First-principles data

According to r²SCAN, Zn3Rh in No. 139 has an energy above the convex hull of 22 meV/atom, a cohesive energy of 2.83 eV atom⁻¹, a density of states at the Fermi level of 0.31 per eV per atom, a Sommerfeld parameter γ from the bare DOS at EF of 2.88 mJ/(mol K²) and a calculated density of 9.22 g cm⁻³. According to r2SCAN+U, ZnVO3 in Cmcm has a heat capacity at 50 K and constant volume of 15.0 J/(mol K), a heat capacity at 100 K and constant volume of 40.5 J/(mol K), a heat capacity at 200 K and constant volume of 75.0 J/(mol K), a heat capacity at 298 K and constant volume of 93.5 J/(mol K), a heat capacity at 600 K and constant volume of 114.5 J/(mol K) and a heat capacity at 1000 K and constant volume of 120.5 J/(mol K). According to r²SCAN, CoNb8 in No. 139 has an energy above the convex hull of 21 meV/atom, a cohesive energy of 6.25 eV atom⁻¹, a density of states at the Fermi level of 0.89 per eV per atom, a Sommerfeld parameter γ from the bare DOS at EF of 18.99 mJ/(mol K²) and a calculated density of 8.59 g cm⁻³. According to r2SCAN+rVV10, LiTl4Np3Te8 in R-3m has an energy above the convex hull of 48 meV/atom, a cohesive energy of 3.73 eV atom⁻¹, a density of states at the Fermi level of 0.46 per eV per atom, a Sommerfeld parameter γ from the bare DOS at EF of 17.3 mJ/(mol K²), a calculated density of 7.79 g cm⁻³ and a spin-orbit-corrected formation energy per atom of -0.822 eV atom⁻¹. At the PBEsol+DMFT level, Ru2ScCP in No. 63 shows an electronic specific-heat coefficient γ of 4.450 mJ/(mol K²). According to r²SCAN, Zn6CuCa2 in No. 164 has an energy above the convex hull of 66 meV/atom, a cohesive energy of 2.08 eV atom⁻¹, a density of states at the Fermi level of 0.46 per eV per atom, a Sommerfeld parameter γ from the bare DOS at EF of 9.63 mJ/(mol K²) and a calculated density of 5.53 g cm⁻³. At the PBEsol+DMFT level, the (110) AlRu4Ti5 surface in No. 123 (4.3 Å thick film) shows an electronic specific-heat coefficient γ of 21.33 mJ/(mol K²). At the r²SCAN level, CuCr4SnSe8 in F-43m shows an energy above the convex hull of 19 meV/atom, a cohesive energy of 3.65 eV atom⁻¹, a density of states at the Fermi level of 0.28 per eV per atom, a Sommerfeld parameter γ from the bare DOS at EF of 9.2 mJ/(mol K²), a calculated density of 5.54 g cm⁻³ and a spin-orbit-corrected formation energy per atom of -0.696 eV atom⁻¹. At the PBEsol+DMFT level, Ni4PtAl3 in P4/mmm shows an electronic specific-heat coefficient γ of 10.072 mJ/(mol K²). At the r²SCAN level, Al2Au10Sr in No. 69 shows an energy above the convex hull of 4 meV/atom, a cohesive energy of 3.70 eV atom⁻¹, a density of states at the Fermi level of 0.26 per eV per atom, a Sommerfeld parameter γ from the bare DOS at EF of 7.8 mJ/(mol K²), a calculated density of 14.19 g cm⁻³ and a spin-orbit-corrected formation energy per atom of -0.374 eV atom⁻¹. At the r2SCAN+rVV10 level, amorphous B53Mg47 oxynitride with 45% N (remark: a learned potential made the glass) shows a vibrational entropy at 300 K of 1.59 k_B per atom and an E_ZPE of 109 meV/atom. At the r²SCAN level, SnCu2Ca6 in No. 71 shows an energy above the convex hull of 47 meV/atom, a cohesive energy of 2.88 eV atom⁻¹, a density of states at the Fermi level of 0.50 per eV per atom, a Sommerfeld parameter γ from the bare DOS at EF of 10.53 mJ/(mol K²), a calculated density of 3.05 g cm⁻³ and a spin-orbit-corrected formation energy per atom of -0.265 eV atom⁻¹. At the PBEsol+DMFT level, CaLaCo4As4 in P4/mmm shows an electronic specific-heat coefficient γ of 66.96 mJ/(mol K²). According to PBEsol+DMFT, Ti4C2GeCd in No. 187 has an electronic specific-heat coefficient γ of 8.040 mJ/(mol K²). According to r²SCAN, AlBa5 in No. 12 has an energy above the convex hull of 32 meV/atom, a cohesive energy of 2.35 eV atom⁻¹, a density of states at the Fermi level of 0.85 per eV per atom, a Sommerfeld parameter γ from the bare DOS at EF of 12.00 mJ/(mol K²) and a calculated density of 3.53 g cm⁻³. At the r²SCAN level, Zn6Pu2Pa in No. 166 shows an energy above the convex hull of 0.0 meV/atom, a cohesive energy of 2.70 eV atom⁻¹, a density of states at the Fermi level of 0.41 per eV per atom, a Sommerfeld parameter γ from the bare DOS at EF of 8.64 mJ/(mol K²), a calculated density of 11.05 g cm⁻³ and a spin-orbit-corrected formation energy per atom of -0.276 eV atom⁻¹. According to PET-MAD, harmonic, at constant volume, on a structure that the potential relaxed and DFT didn't, AuAl5Si4 in Pmm2 has a constant-volume heat capacity CV at 298 K (MLIP, harmonic approximation) of 216 J/(mol K). According to r²SCAN, 8H perovskite Ru3Ba4NaO12 has a vibrational contribution to the entropy at 50 K of 46 J/(mol K), a vibrational contribution to the entropy at 100 K of 146 J/(mol K), a vibrational contribution to the entropy at 200 K of 334 J/(mol K), a vibrational contribution to the entropy at 298 K of 482 J/(mol K), a vibrational contribution to the entropy at 600 K of 792 J/(mol K) and a vibrational contribution to the entropy at 1000 K of 1036 J/(mol K). According to r²SCAN, AlIrCrTi in No. 216 has an energy above the convex hull of 38 meV/atom, a cohesive energy of 5.41 eV atom⁻¹, a density of states at the Fermi level of 0.69 per eV per atom, a Sommerfeld parameter γ from the bare DOS at EF of 6.48 mJ/(mol K²), a calculated density of 9.42 g cm⁻³ and a spin-orbit-corrected formation energy per atom of -0.684 eV atom⁻¹. According to r²SCAN, Ti2ZnGa3 in Cmmm has an energy above the convex hull of 0.0 meV/atom, a cohesive energy of 3.69 eV atom⁻¹, a density of states at the Fermi level of 0.42 per eV per atom, a Sommerfeld parameter γ from the bare DOS at EF of 5.94 mJ/(mol K²) and a calculated density of 6.76 g cm⁻³. At the r²SCAN level, Al6HfSc in No. 123 shows an energy above the convex hull of 6 meV/atom, a cohesive energy of 4.45 eV atom⁻¹, a density of states at the Fermi level of 0.28 per eV per atom, a Sommerfeld parameter γ from the bare DOS at EF of 5.36 mJ/(mol K²), a calculated density of 4.74 g cm⁻³ and a spin-orbit-corrected formation energy per atom of -0.453 eV atom⁻¹. At the PBEsol+DMFT level, the (11-20) surface of WRuNiSi3 in R3m (3.9 Å film) shows an electronic specific-heat coefficient γ of 7.584 mJ/(mol K²). At the r2SCAN+rVV10, harmonic level, ordered Mg0.5Hg0.5Te0.5Se0.5 in No. 160 shows a band-edge frequency ratio f_upper/f_lower of the first phononic bandgap calculated with r2SCAN (1 if no gap exists) of 1.36, a r2SCAN zero-point vibrational energy of 24.3 meV/atom and a lattice vibrational entropy (r2SCAN, T = 298 K) of 88.6 J/(mol K). According to r²SCAN, CoZr2P2 in No. 194 has an energy above the convex hull of 24 meV/atom, a cohesive energy of 5.86 eV atom⁻¹, a density of states at the Fermi level of 0.25 per eV per atom, a Sommerfeld parameter γ from the bare DOS at EF of 2.95 mJ/(mol K²) and a calculated density of 6.30 g cm⁻³. At the r²SCAN level, Al3CoTi3Ge2 in No. 189 shows an energy above the convex hull of 70 meV/atom, a cohesive energy of 4.67 eV atom⁻¹, a density of states at the Fermi level of 0.50 per eV per atom, a Sommerfeld parameter γ from the bare DOS at EF of 10.62 mJ/(mol K²) and a calculated density of 5.25 g cm⁻³. At the r2SCAN+rVV10 level, Bi3Rh in No. 204 shows an energy above the convex hull of 1 meV/atom, a cohesive energy of 3.54 eV atom⁻¹, a density of states at the Fermi level of 0.06 per eV per atom, a Sommerfeld parameter γ from the bare DOS at EF of 0.56 mJ/(mol K²), a calculated density of 10.77 g cm⁻³ and a spin-orbit-corrected formation energy per atom of -0.112 eV atom⁻¹. In experiments on Bi3Rh (β), the density is 10.7 g/cm³ (metastable phase, pycnometric). At the PBEsol+DMFT level, Ir4Fe5 in No. 139 (+2.4% [110]/[001] shear strain) (remark: not the ground state) shows an electronic specific-heat coefficient γ of 62.343 mJ/(mol K²). According to r2SCAN+rVV10, V5FeTe12 in No. 11 has an energy above the convex hull of 94 meV/atom, a cohesive energy of 3.69 eV atom⁻¹, a density of states at the Fermi level of 0.38 per eV per atom, a Sommerfeld parameter γ from the bare DOS at EF of 16.2 mJ/(mol K²), a calculated density of 6.53 g cm⁻³ and a spin-orbit-corrected formation energy per atom of -0.378 eV atom⁻¹. At the r²SCAN level, CaMg3Si4O12 in C2 shows a heat capacity at 50 K and constant volume of 24 J/(mol K), a heat capacity at 100 K and constant volume of 102 J/(mol K), a heat capacity at 200 K and constant volume of 240 J/(mol K), a heat capacity at 298 K and constant volume of 326 J/(mol K), a heat capacity at 600 K and constant volume of 434 J/(mol K) and a heat capacity at 1000 K and constant volume of 474 J/(mol K). According to r²SCAN, Al3Fe2Si in No. 227 has a vibrational contribution to the entropy at 50 K of 3.6 J/(mol K), a vibrational contribution to the entropy at 100 K of 24.0 J/(mol K), a vibrational contribution to the entropy at 200 K of 82.8 J/(mol K), a vibrational contribution to the entropy at 298 K of 130.8 J/(mol K), a vibrational contribution to the entropy at 600 K of 228.0 J/(mol K) and a vibrational contribution to the entropy at 1000 K of 302.4 J/(mol K). According to r2SCAN, quasi-harmonic to first order, at constant pressure, with the electrons' part, if any, MoZrN in No. 129 has a constant-pressure heat capacity Cp at 300 K computed with the r2SCAN functional of 63.6 J/(mol K). According to r2SCAN+rVV10, Cr3Se4 in P-3m1 has an energy above the convex hull of 67 meV/atom, a cohesive energy of 3.91 eV atom⁻¹, a density of states at the Fermi level of 0.31 per eV per atom, a Sommerfeld parameter γ from the bare DOS at EF of 5.11 mJ/(mol K²) and a calculated density of 5.65 g cm⁻³. In experiments on Cr3Se4 (monoclinic, NiAs-related, C2/m), the density is 5.818 g/cm³ (X-ray density, X-ray diffraction).